First-principles data

SCAN predicts that Li$_2$AgNbS$_4$ (lithium silver niobium sulfide) (P$\bar{4}$2m, no. 111) has a cell volume of 218.9 Å³ and a number of formula units Z of 1.
DFT (PBEsol) gives intermetallic Be$_8$HfTi$_3$ (Fmmm, no. 69) a unit-cell volume of 557.0 Å³ and a number of formula units Z of 4.
MACE-MPA-0 (machine-learned potential) gives Hf3TiC4 (Cmmm) a unit cell volume of 193.2 Å³ and a number of atoms in the cell of 16.
hybrid DFT (HSE06) gives AgF (silver fluoride) (P6$_3$/mmc, no. 194) (remark: doubtful: it relaxed to a cell whose proportions differ from the given one's by over 8%) a volume of the unit cell (4 atoms) of 60.86 Å³.
DFT (PBE) predicts that LaRhP (lanthanum rhodium phosphide) (P6$_3$/mmc, no. 194) has a unit-cell volume of 124.6 Å³ and a number of atoms in the cell of 6.
DFT (PBEsol) predicts that intermetallic MgAgInSn (F$\bar{4}$3m, no. 216) has a cell volume (16 atoms) of 353.4 Å³.
r2SCAN+D4 gives intermetallic MnIrSn (F$\bar{4}$3m, no. 216) a volume of the conventional unit cell of 229.1 Å³ and a number of atoms in the cell of 12.
BEEF-vdW predicts that RuO$_4$ (ruthenium oxide) (C2/c, no. 15) has a unit cell volume (Z = 4) of 361.5 Å³.
MACE-MPA-0 (machine-learned potential) gives Ta3Mn8Hg (P3m1) a volume of the conventional unit cell of 160.0 Å³ and a number of formula units Z of 1.
DFT (PBEsol) predicts that LaFe$_2$Ge$_2$ (lanthanum iron germanide) (I4/mmm, no. 139) has a cell volume of 166.6 Å³ and a number of atoms in the cell of 10.
r2SCAN+D3(BJ) gives K4ZnSb2 (R-3m) a volume of the unit cell (hexagonal axes, 21 atoms) of 873.0 Å³.
DFT (r2SCAN) gives VCrAlC (P63mc) a unit cell volume of 93.36 Å³, a number of formula units Z of 2 and a volume per atom of 11.67 Å³.
GFN1-xTB (tight binding) predicts that Nb$_3$MoS$_8$ (niobium molybdenum sulfide) (R3m, no. 160) (remark: doubtful: it relaxed to a cell whose proportions differ from the given one's by over 8%) has a unit cell volume (hexagonal axes, Z = 3) of 581.8 Å³.
DFT (r2SCAN) predicts that Ca$_2$TaN$_3$ (calcium tantalum nitride) (C2/m, no. 12) has a volume of the unit cell (24 atoms) of 308.3 Å³ and a volume per atom of 12.85 Å³.
vdW-DF2 gives ordered Ba$_{0.5}$Sr$_{0.5}$LiSF (P4mm, no. 99) a unit cell volume of 158.2 Å³ and a number of atoms in the cell of 8.
r2SCAN+rVV10+SOC gives MgPo (F$\bar{4}$3m, no. 216) a unit-cell volume (Z = 4) of 292.2 Å³ and a volume per atom of 36.52 Å³.
DFT (r2SCAN) predicts that Ba6Ge2O (P21/c) has a unit cell volume of 682.2 Å³ and a number of formula units Z of 2.
MACE-MPA-0+D3(BJ) (machine-learned potential) gives Ga$_5$InSe$_4$S$_2$ (Cm, no. 8) a volume of the unit cell of 590.5 Å³, a number of formula units Z of 2 and a volume per atom of 24.60 Å³.
PET-OMat-S (machine-learned potential) gives SrHfSb$_2$ (strontium hafnium antimonide) (R$\bar{3}$m, no. 166) a unit cell volume (hexagonal axes) of 362.9 Å³ and a number of atoms in the cell of 12.
DFT (r2SCAN) predicts that AuTi$_4$SiC$_2$ (P$\bar{6}$m2, no. 187) has a volume of the conventional unit cell (Z = 1) of 106.8 Å³.
r2SCAN+rVV10 predicts that Sr$_6$GaN (strontium gallium nitride) (C2/m, no. 12) has a cell volume V of 620.2 Å³, a number of formula units Z of 2 and a volume per atom of 38.76 Å³.
DFT (PBE) predicts that ordered Sn$_{0.5}$Si$_{0.5}$O$_2$ (P2$_1$, no. 4) has a unit-cell volume (12 atoms) of 224.5 Å³.
DFT (PBEsol) gives intermetallic CaLaPd$_6$Au$_4$ (Immm, no. 71) a unit-cell volume of 449.2 Å³ and a number of formula units Z of 2.
DFT (r2SCAN) gives MnFe14Ge (Cmmm) a volume of the conventional unit cell of 381.1 Å³, a number of formula units Z of 2 and a volume per atom of 11.91 Å³.
vdW-DF predicts that intermetallic La$_2$ScCu (P4mm, no. 99) has a cell volume of 112.7 Å³ and a number of formula units Z of 1.
DFT (r2SCAN) predicts that BeNa$_2$GeP$_2$ (P3m1, no. 156) has a unit cell volume (6 atoms) of 116.8 Å³.
DFT (r2SCAN) predicts that intermetallic NiAgCu$_6$ (Pmm2, no. 25) has a cell volume (Z = 1) of 96.72 Å³.
DFT (PBE) predicts that TiVO$_4$ (titanium vanadium oxide) (I$\bar{4}$m2, no. 119) has a unit cell volume of 135.7 Å³ and a number of atoms in the cell of 12.
DFT (PBEsol) gives MoW$_2$Si$_5$Ge (C2, no. 5) a unit cell volume (18 atoms) of 243.9 Å³.
hybrid DFT (HSE06) gives BaSr4 (R-3m) a conventional cell volume (hexagonal axes, 15 atoms) of 880.2 Å³ and a volume per atom of 58.68 Å³.
DFT (r2SCAN) gives K2LiBi (Cmcm) a unit cell volume of 597.5 Å³ and a number of formula units Z of 4.
revPBE+D3(BJ) predicts that SrAuSi$_3$ (strontium gold silicide) (I4mm, no. 107) has a volume of the conventional unit cell of 187.1 Å³ and a number of formula units Z of 2.